{"compound": "Ti6PdGe", "space_group": "Pm-3, #200", "method": "derived from r2SCAN and from the RPA on formation and cohesion (on r2SCAN's orbitals)", "excess of the RPA's formation energy over the functional's [eV per atom]": 0.032}